Calculated properties

[r²SCAN] triclinic Ir6Ru3Ni2 [P-1, #2], 99Ru Mössbauer resonance: average Mössbauer isomer shift (IS) referenced to ruthenium metal = -0.11 mm/s
[r²SCAN] tetragonal Ru3NbTa2 [P4/mmm, #123], 99Ru Mössbauer resonance: average Mössbauer isomer shift (IS) referenced to ruthenium metal = 0.00 mm/s
[r²SCAN] tetragonal Ru5TaZr2B2 [P4/mbm, #127], 99Ru Mössbauer resonance: average Mössbauer isomer shift (IS) referenced to ruthenium metal = -0.14 mm/s
[r²SCAN] tetragonal Ru5WV4 [P4/mmm, #123], 99Ru Mössbauer resonance: average Mössbauer isomer shift (IS) referenced to ruthenium metal = 0.07 mm/s
[r²SCAN] orthorhombic Ru3Mo [Imm2, #44], 99Ru Mössbauer resonance: average Mössbauer isomer shift (IS) referenced to ruthenium metal = 0.05 mm/s
[r²SCAN] C14 Ru2Yb, 99Ru Mössbauer resonance: average Mössbauer isomer shift (IS) referenced to ruthenium metal = 0.17 mm/s
[r²SCAN] orthorhombic Ru2CoTa3 [Cmmm, #65], 99Ru Mössbauer resonance: average Mössbauer isomer shift (IS) referenced to ruthenium metal = 0.03 mm/s
[r²SCAN] triclinic Ru4Fe2Y3 [P-1, #2], 99Ru Mössbauer resonance: average Mössbauer isomer shift (IS) referenced to ruthenium metal = 0.12 mm/s